Computed values

## Tb3Cu3Sb4 (space group I-43d), 121Sb Mössbauer spectrum
r²SCAN results
Sb isomer shift relative to InSb: 1.22 mm/s
Sb quadrupole coupling constant: 7.39 mm/s
antimony electric field gradient (Vzz): -16.9 ×10²¹ V/m²
EFG asymmetry parameter η at the Sb site: 0.00